compound, space group, system, method, formation enthalpy [eV]
MgZrPdCu, F-43m, "neutral Zr vacancy, 32-atom cell, from the pure elements", DFT (r2SCAN), 2.74